DFT results

intermetallic Cs$_{2}$Pb$_{3}$ [No. 15]
functional: r2SCAN shifted to the HSE06 gap
electronic contribution to the dielectric constant: 32.9
real refractive index (589 nm): 3.40
static electronic birefringence: 5.394
birefringence value (Δn) at λ = 589 nm: 1.130
absorption threshold for vertical transitions at α = 1 μm⁻¹: 0.30 eV
calculated excess of the optical onset over the energy gap: 0.10 eV

YbMgNiH$_{4}$ (ytterbium magnesium nickel hydride) [No. 198]
functional: hybrid DFT (HSE06)
electronic contribution to the dielectric constant: 7.13
optical index n: 2.67
optical birefringence: 0.000
below-gap reflectance: 0.207
α$_{e}$: 11.6 Å³ per formula unit